{"formula": "Cs3AcU2Te6", "sg": "C2/m", "xc": "r²SCAN+rVV10", "hole mass (along a) [m_e]": 6.2, "hole mass (along b) [m_e]": 6.6}
{"formula": "C5H8O5Zn", "sg": "P21/c, #14", "xc": "r²SCAN+rVV10", "hole mass (at 17° from c) [m_e]": 9.0, "hole mass (along b) [m_e]": 11, "hole mass (at 17° from the normal to the bc plane) [m_e]": 16}
{"formula": "SrAlF5", "sg": "P212121", "xc": "r2SCAN", "hole mass (along a) [m_e]": 4.8, "hole mass (along b) [m_e]": 9.5, "hole mass (along c) [m_e]": 15}
{"formula": "Na2In2GeSe6", "sg": "Cc, #9", "xc": "r²SCAN+rVV10", "hole mass (at 3° from [101]) [m_e]": 0.49, "hole mass (at 4° from [10−1]) [m_e]": 8.0, "hole mass (along b) [m_e]": 18}
{"formula": "TlSO2Cl", "sg": "P21, #4", "xc": "r²SCAN+rVV10", "hole mass (normal to the bc plane) [m_e]": 1.7, "hole mass (along c) [m_e]": 3.7, "hole mass (along b) [m_e]": 4.0}
{"formula": "NdSeCl", "sg": "Pnma, #62", "xc": "r²SCAN+rVV10", "hole mass (along c) [m_e]": 0.24, "hole mass (along b) [m_e]": 0.62}
{"formula": "CaSn(SO4)2", "sg": "P-3m1, #164", "xc": "r2SCAN", "hole mass (in the ab plane) [m_e]": 2.9, "hole mass (along c) [m_e]": 11}
{"formula": "CuAlTe2 (copper aluminum ditelluride)", "sg": "Pm, #6", "xc": "r²SCAN+rVV10", "hole mass (along b) [m_e]": 0.17, "hole mass (at 3° from c) [m_e]": 0.85, "hole mass (at 3° from the normal to the bc plane) [m_e]": 3.2}
{"formula": "Cs3Ca2HgF9", "sg": "P-3m1, #164", "xc": "r2SCAN", "hole mass (in the ab plane) [m_e]": 14, "hole mass (along c) [m_e]": 18}
{"formula": "C14H24N2O16S2", "sg": "P-1, #2", "xc": "r²SCAN+rVV10", "hole mass (at 7° from the normal to the bc plane) [m_e]": 8.1, "hole mass (at 17° from the normal to the ac plane) [m_e]": 36}
{"formula": "Na3Bi2VSe6", "sg": "C2/m", "xc": "r²SCAN+rVV10", "hole mass (at 8° from the normal to the bc plane) [m_e]": 0.57, "hole mass (along b) [m_e]": 0.78, "hole mass (at 8° from c) [m_e]": 2.4}
{"formula": "Ba2ZrTe2S2", "sg": "I4/mmm, #139", "xc": "r²SCAN+rVV10", "hole mass (in the ab plane) [m_e]": 0.67, "hole mass (along c) [m_e]": 0.26}
{"formula": "NaInCr2O8·2H2O", "sg": "C2/m, #12", "xc": "r2SCAN", "hole mass (along b) [m_e]": 1.8, "hole mass (at 7° from the normal to the ab plane) [m_e]": 3.1, "hole mass (at 7° from a) [m_e]": 16}
{"formula": "C16H14N2O3S", "sg": "P-1, #2", "xc": "r²SCAN+rVV10", "hole mass (along b) [m_e]": 4.3}
{"formula": "C17H13NO4", "sg": "P21", "xc": "r²SCAN+rVV10", "hole mass (along b) [m_e]": 9.4, "hole mass (at 17° from the normal to the ab plane) [m_e]": 15, "hole mass (at 17° from a) [m_e]": 38}
{"formula": "Sr4Ru2O9", "sg": "P321, #150", "xc": "r2SCAN", "hole mass (along c) [m_e]": 25}
{"formula": "YCuOTe", "sg": "P4/nmm, #129", "xc": "r2SCAN", "hole mass (in the ab plane) [m_e]": 0.39, "hole mass (along c) [m_e]": 2.4}
{"formula": "MgGe2Te3", "sg": "Immm", "xc": "r²SCAN+rVV10", "hole mass (along a) [m_e]": 0.090, "hole mass (along b) [m_e]": 0.095, "hole mass (along c) [m_e]": 0.24}
{"formula": "ScF3", "sg": "R-3c", "xc": "r2SCAN", "hole mass (in the ab plane) [m_e]": 5.0, "hole mass (along c) [m_e]": 5.1}
{"formula": "La2Ag2Ti3O10", "sg": "I4/mmm", "xc": "r2SCAN", "hole mass (in the ab plane) [m_e]": 2.4, "hole mass (along c) [m_e]": 16}
{"formula": "SrMnPu2N4", "sg": "Cmcm", "xc": "r2SCAN", "hole mass (along b) [m_e]": 4.8, "hole mass (along c) [m_e]": 7.0, "hole mass (along a) [m_e]": 13}
{"formula": "CsLi2TeCl", "sg": "I4mm, #107", "xc": "r²SCAN+rVV10", "hole mass (in the ab plane) [m_e]": 0.83, "hole mass (along c) [m_e]": 43}
{"formula": "SrAgSbTe3", "sg": "P21/m, #11", "xc": "r²SCAN+rVV10", "hole mass (along b) [m_e]": 0.31, "hole mass (along a) [m_e]": 3.1, "hole mass (normal to the ab plane) [m_e]": 23}
{"formula": "CmTe2O5Br", "sg": "I4/mmm", "xc": "r²SCAN+rVV10", "hole mass (in the ab plane) [m_e]": 1.2, "hole mass (along c) [m_e]": 3.6}
{"formula": "AgTcBr5", "sg": "C2/c, #15", "xc": "r²SCAN+rVV10", "hole mass (at 14° from the normal to the bc plane) [m_e]": 1.6, "hole mass (along b) [m_e]": 1.9, "hole mass (at 14° from c) [m_e]": 7.8}
{"formula": "KAgF4 (potassium tetrafluoroargentate(III))", "sg": "I4/mcm, #140", "xc": "r2SCAN", "hole mass (in the ab plane) [m_e]": 3.7, "hole mass (along c) [m_e]": 14}
{"formula": "kukharenkoite-(La) (Ba2La(CO3)3F)", "xc": "r2SCAN", "hole mass (along b) [m_e]": 1.5, "hole mass (along a) [m_e]": 2.9}
{"formula": "LaMgInSe3", "sg": "Cmcm, #63", "xc": "r²SCAN+rVV10", "hole mass (along a) [m_e]": 0.41, "hole mass (along c) [m_e]": 0.75, "hole mass (along b) [m_e]": 1.7}
{"formula": "MgAu2F8", "sg": "I-4", "xc": "r2SCAN", "hole mass (in the ab plane) [m_e]": 15, "hole mass (along c) [m_e]": 17}
{"formula": "Li5Ni4AlO10", "sg": "P1", "xc": "r²SCAN+U", "hole mass (at 13° from a) [m_e]": 1.2, "hole mass (at 13° from b) [m_e]": 3.5}
{"formula": "Na3U2VS6", "sg": "C2/m, #12", "xc": "r2SCAN", "hole mass (along a) [m_e]": 3.7, "hole mass (along b) [m_e]": 8.1}
{"formula": "TlBaPS4", "sg": "P21/m, #11", "xc": "r²SCAN+rVV10", "hole mass (along b) [m_e]": 0.44, "hole mass (at 3° from a) [m_e]": 3.8, "hole mass (at 3° from the normal to the ab plane) [m_e]": 12}